DFT results

DFT (r2SCAN) predicts that tetragonal PtLa2CaBa (#123) has a quadrupole coupling size (Ca) of 6.25 MHz, a highest NQR line (Ca) of 1.34 MHz, a field gradient Vzz (La) of -11.2 ×10²¹ V/m², a quadrupole coupling size (La) of 55.6 MHz and a highest NQR line (La) of 11.8 MHz.